Computed values

With r2SCAN, we obtain for the scandium nickel hydride ScNiH3 (space group Cmcm) a volume of the unit cell (Z = 4) of 156.2 Å³ and a volume per atom of 7.810 Å³.

With r2SCAN, we obtain for AgPu(SO4)2 (space group C2/m) a volume of the conventional unit cell of 343.4 Å³ and a number of formula units Z of 2.